Calculated properties

compound & method & result \\
\hline
dimerized HO-Si(NH)-S-Si-SH surface subjected to +0.5% strain & GGA-PBE & strain and crowding energy 1.35 eV per dimer \\
oxygen-bridged dimer F-Si(O)(O)-O-Si-SH strained by +0.5% & GGA-PBE & strain and crowding energy 0.39 eV per dimer \\
H$_{2}$P–Si(μ-S)Si(O)(O)–OCH$_{3}$ dimer unit & GGA-PBE & strain and crowding energy 1.79 eV per dimer; ionisation energy 4.09 eV \\
H–Si–O–Si(O)(O)–OH dimers at +2% strain & GGA-PBE & strain and crowding energy 0.00 eV per dimer; ionisation energy 4.74 eV \\
HO–Si–CH$_{2}$–Si–F dimer under +1.5% strain & GGA-PBE & strain and crowding energy -0.05 eV per dimer; ionisation energy 5.22 eV \\